DFT-r2SCAN run on B2 PdAl in Pm-3m finished: total spin moment per formula unit = 0.00 μB